Computed values

Calculations on rhombohedral KNbO3 in R3m, rhombohedral (+1.6% biaxial strain in the (11-20) plane) with PBEsol yield a theoretical E_g (direct) of 3.024 eV.

With r2SCAN, we obtain for Cs4NaInSn3 in Cc, monoclinic an average volume per atom of 47.0 A^3/atom.

With r2SCAN, we obtain for La2O2Se in P-3m1 an electric field gradient V_zz at La of -1.75 ×10²¹ V/m², an EFG asymmetry parameter η at the La site of 0.00, a magnitude of the La quadrupole coupling constant of 8.71 MHz, a maximum lanthanum nuclear quadrupole resonance (NQR) frequency of 1.87 MHz, an electric field gradient V_zz at O of -1.35 ×10²¹ V/m² and an EFG asymmetry parameter η at the O site of 0.00.

Calculations on PdAg2 in C2/m, monoclinic with r2SCAN yield a C44 of 23.0 GPa, a C55 of 52.8 GPa, a C66 of 57.3 GPa, a C15 of -16.4 GPa, a C25 of 8.1 GPa and a C35 of 9.2 GPa.